We ran r2SCAN on hexagonal Li8GeO6 (P6_3cm) and found that its magnetic moment is 0.00 μB/formula unit.